First-principles data

Cu5Au (space group P2/m) / MACE-MPA-0 (machine-learned potential) / unit-cell volume: 78.60 Å³ / number of formula units Z: 1
ClCrSe (space group Pmmn, #59) / r2SCAN+rVV10 / volume of the unit cell: 128.3 Å³ / number of atoms in the cell: 6 / volume per atom: 21.38 Å³